Task: estimate the vdW-DF2 result for rhombohedral titanous fluoride.
Answer: μ_spin(Ti) 0.73 Bohr magnetons